First-principles data

compound & space group & functional & remark & formation energy [eV per atom] \\
\hline
CsPuSnI6 & P312 & r²SCAN+U & - & -1.24 \\
AgAu$_2$Sb & Pmmm & SevenNet-l3i5 (machine-learned potential) & doubtful: it relaxed to a cell whose proportions differ from the given one's by over 8% & 0.07 \\
C$_2$H$_9$B$_7$Sb$_2$ & Pna2$_1$ & r²SCAN+rVV10 & - & -0.01 \\
O$_{12}$Sc$_4$Ti$_3$ & P-1 & r2SCAN meta-GGA & - & -3.60 \\